DFT results

When a crystalline TaAlN2/amorphous ZrO2 stack is calculated with r2SCAN meta-GGA (remark: a learned potential made the glass), the work function of the parted electrode is 3.795 eV and the unrelaxed work of separation is 3.458 J/m². When a RuW/amorphous ZrO2 stack is calculated with r2SCAN meta-GGA (remark: a learned potential made the glass), the work function of the parted electrode is 4.356 eV and the unrelaxed work of separation is 2.618 J/m². We ran r2SCAN meta-GGA on crystalline HfTaN2 on amorphous Al2O3 with 7 O/nm² between them (remark: a learned potential made the glass) and found that its work function of the parted electrode is 5.359 eV. When a crystalline NbPt/amorphous Al2O3 stack is calculated with r2SCAN meta-GGA (remark: a learned potential made the glass), the work function of the parted electrode is 4.459 eV and the unrelaxed work of separation is 2.538 J/m². We ran r2SCAN meta-GGA on a crystalline AuNb/amorphous Al2O3 stack, with 2 O/nm² at the interface (remark: a learned potential made the glass) and found that its work function of the parted electrode is 4.752 eV and its unrelaxed work of separation is 2.624 J/m². When largely disordered AlTl on amorphous HfO2 with 4.5 O/nm² between them is calculated with r2SCAN meta-GGA (remark: a learned potential made the glass), the work function of the parted electrode is 4.670 eV. When a crystalline W3Pt/amorphous ZrO2 stack, with 4.5 O/nm² at the interface is calculated with r2SCAN meta-GGA (remark: a learned potential made the glass), the work function of the parted electrode is 5.813 eV and the unrelaxed work of separation is 3.584 J/m². We ran r2SCAN meta-GGA on a crystalline NbAlC2/amorphous HfO2 stack, with 2 O/nm² at the interface (remark: a learned potential made the glass) and found that its work function of the parted electrode is 5.074 eV and its unrelaxed work of separation is 3.519 J/m².